Computed values

r²SCAN+rVV10 run on SnO2 [P21/c] finished: cell volume V (24 atoms) = 279.9 Å³
HSEsol run on Ga2InPAs2 [No. 119] finished: cell volume V (Z = 2) = 277.5 Å³, volume per atom = 23.12 Å³
HSE06 run on Cd2GeSiAs4 [No. 82] finished: cell volume V = 394.5 Å³, number of formula units Z = 2
r2SCAN run on Cu3Zr3GeSi2 [No. 69] finished: cell volume V (Z = 8) = 1140 Å³
r2SCAN run on AlLaO3 [No. 74] finished: cell volume V (Z = 4) = 218.1 Å³
vdW-DF3-opt2 run on NbAuHg2F6 [No. 149] finished: cell volume V (Z = 1) = 159.2 Å³
PBEsol run on In2Ba3O6 [No. 139] finished: cell volume V = 376.6 Å³, number of formula units Z = 2
PET-OMat-S (machine-learned potential) run on BiPtY [No. 216] finished: cell volume V (Z = 4) = 307.1 Å³
MACE-MPA-0 (machine-learned potential) run on Ga5In2P7 [No. 160] finished: cell volume V (hexagonal axes, 42 atoms) = 946.6 Å³
HSE06 run on AuMgRbTe2 [No. 119] finished: cell volume V = 315.9 Å³, number of atoms in the cell = 10
PBE run on Re4Ni3O12 [No. 204] finished: cell volume V (Z = 2) = 403.6 Å³, volume per atom = 10.62 Å³
MACE-MPA-0 (machine-learned potential) run on MnFe3Ni2Ge2 [Fmmm] finished: cell volume V = 389.8 Å³, number of formula units Z = 4
r²SCAN+SOC run on SrBaSbI [No. 160] finished: cell volume V (hexagonal axes) = 519.7 Å³, number of formula units Z = 3
PBE run on Cd4Au3AgSb4 [No. 215] finished: cell volume V = 297.9 Å³, number of atoms in the cell = 12
HSE06 run on Sc4Sr2BaO9 [No. 166] finished: cell volume V (hexagonal axes) = 671.2 Å³, number of atoms in the cell = 48
r2SCAN run on Sn2GaPd9 [No. 107] finished: cell volume V (Z = 2) = 373.7 Å³
PBEsol run on Hg2Ag3CuSi2Se4Te4 [No. 5] finished: cell volume V (32 atoms) = 862.2 Å³
r2SCAN run on TaVSi2As2 [P4mm] finished: cell volume V = 91.08 Å³, number of atoms in the cell = 6
r2SCAN run on ordered Ta0.8125Nb0.1875 [No. 38] finished: cell volume V = 577.0 Å³, number of atoms in the cell = 32
r²SCAN+rVV10 run on ZrPrCl7 [No. 131] finished: cell volume V = 668.9 Å³, number of atoms in the cell = 18
r²SCAN+U run on Fe2Mn4ZnO7 [No. 5] finished: cell volume V (Z = 2) = 296.5 Å³, volume per atom = 10.59 Å³
r²SCANh run on MgHg2O3 [Cmc21] finished: cell volume V = 366.2 Å³, number of formula units Z = 4
r²SCAN+U run on NiF [P42/mmc] finished: cell volume V = 49.32 Å³, number of formula units Z = 2
HSE06+D3(BJ) run on SnSTe [P21/c] finished: cell volume V (12 atoms) = 368.2 Å³